Simulation summary

crystal  space group  theory  result
LiBaMg2AlSi3O10F2  P1, No. 1  r²SCAN  effective electron mass at 10° to the b* axis 0.51 m0; electron effective mass along a direction 4° from [100] 0.52 m0; conduction-band effective mass normal to the (001) plane 0.67 m0
BaZnF4  Pnma, No. 62  r²SCAN  a-axis electron effective mass 0.51 m0; b-axis electron effective mass 0.53 m0; electron effective mass along [001] 0.57 m0
CsCO  I4/mmm  r²SCAN  effective mass of conduction electrons within the a–b plane 0.48 m0; electron effective mass along [001] 0.87 m0
Rb2PtBr2F4  I4/mmm, No. 139  r²SCAN  effective mass of conduction electrons within the a–b plane 2.7 m0; electron effective mass along [001] 0.18 m0
RbLi2YCl6  R-3  r2SCAN+rVV10  effective mass of conduction electrons within the a–b plane 2.4 m0; electron effective mass along [001] 21 m0
MnZrF6·5H2O  C2, No. 5  r2SCAN+U+rVV10  b-axis electron effective mass 6.9 m0
CsHoSnCl6  P312, No. 149  r2SCAN+rVV10  effective mass of conduction electrons within the a–b plane 2.2 m0; electron effective mass along [001] 2.9 m0
K3Sn(HF2)F6  C2/c, No. 15  r²SCAN  electron mass 3° off the ab-plane normal 0.77 m0; electron effective mass along a direction 3° from [100] 0.82 m0; b-axis electron effective mass 0.87 m0
KHg(CN)2Cl·H2O  Pnma, No. 62  r2SCAN+rVV10  a-axis electron effective mass 0.46 m0; b-axis electron effective mass 0.54 m0
K2NaGaBr4  P2/m, No. 10  r2SCAN+rVV10  b-axis electron effective mass 0.41 m0; electron effective mass me* at 8° from c 0.58 m0; me* at 8° from the (100) plane normal 2.2 m0
C15H14Cl2  P-1, No. 2  r2SCAN+rVV10  effective mass of electrons in the [10−1] direction 1.2 m0; me* at 5° from b 7.7 m0
Sr3TeO4Br2  Amm2, No. 38  r²SCAN  b-axis electron effective mass 0.69 m0; a-axis electron effective mass 0.82 m0; electron effective mass along [001] 5.9 m0
RbSnPO4  P21/m  r²SCAN  a-axis electron effective mass 0.67 m0; b-axis electron effective mass 0.68 m0
Nb2Te9  P-1  r2SCAN+rVV10  electron effective mass along a direction 10° from [100] 0.47 m0; me* at 12° from b 1.7 m0; electron mass 15° off the ab-plane normal 3.7 m0
Pu2SeF4  R-3m  r²SCAN  effective mass of conduction electrons within the a–b plane 5.9 m0; electron effective mass along [001] 3.5 m0
Rb3PbCl5  Pnma, No. 62  r2SCAN+rVV10  b-axis electron effective mass 1.4 m0; electron effective mass along [001] 4.0 m0; a-axis electron effective mass 9.6 m0
MgHfN2  I41/amd, No. 141  r²SCAN  effective mass of conduction electrons within the a–b plane 0.20 m0; electron effective mass along [001] 1.4 m0
Cs2Pb3F8  C2/m  r²SCAN  b-axis electron effective mass 0.59 m0; electron mass 15° off the [10−1] direction 0.74 m0; electron mass 26° off the [101] direction 0.99 m0
BaSeF  C2/m  r2SCAN+rVV10  me* at 23° from the (100) plane normal 1.3 m0; electron effective mass me* at 23° from c 2.7 m0; b-axis electron effective mass 4.4 m0
Tl4PaS4  C2/m, No. 12  r2SCAN+rVV10  b-axis electron effective mass 0.70 m0; electron effective mass along a direction 18° from [100] 1.2 m0; electron mass 18° off the ab-plane normal 2.4 m0
K2ScUTe4  P2/m, No. 10  r2SCAN+rVV10  b-axis electron effective mass 0.28 m0; me* at 23° from the (100) plane normal 0.79 m0; electron effective mass me* at 23° from c 1.5 m0
KUSiO5  C2/c, No. 15  r2SCAN+U  electron effective mass me* at 3° from c 2.4 m0; b-axis electron effective mass 8.3 m0; me* at 3° from the (100) plane normal 15 m0
CaLa2Te4  I-42d  r2SCAN+rVV10  effective mass of conduction electrons within the a–b plane 0.72 m0; electron effective mass along [001] 0.45 m0
N  P42/mnm, No. 136  r2SCAN+rVV10  effective mass of conduction electrons within the a–b plane 1.1 m0; electron effective mass along [001] 2.5 m0